DFT results

Al2Ca4Si2O11 (C2) by r2SCAN => powder d_eff 0.41 pm/V, maximum SHG coefficient d for parallel pump and harmonic polarizations 0.68 pm/V, Miller coefficient 0.038 pm/V
Ta3LaBa3O12 (R3m) by r2SCAN => powder d_eff 1.67 pm/V, maximum SHG coefficient d for parallel pump and harmonic polarizations 2.41 pm/V, Miller coefficient 0.033 pm/V
LaBS3 (Pna2_1) by r2SCAN => powder d_eff 12.5 pm/V, maximum SHG coefficient d for parallel pump and harmonic polarizations 19.3 pm/V, Miller coefficient 0.105 pm/V
SrLiPO4 (P6_1) by r2SCAN => powder d_eff 0.40 pm/V, maximum SHG coefficient d for parallel pump and harmonic polarizations 0.94 pm/V, Miller coefficient 0.095 pm/V
Sn3Zn2O8 (P6_3mc) by r2SCAN => powder d_eff 0.98 pm/V, maximum SHG coefficient d for parallel pump and harmonic polarizations 1.03 pm/V, Miller coefficient 0.036 pm/V
ZnCd4S5 (R3m) by r2SCAN => powder d_eff 12.5 pm/V, maximum SHG coefficient d for parallel pump and harmonic polarizations 20.2 pm/V, Miller coefficient 0.137 pm/V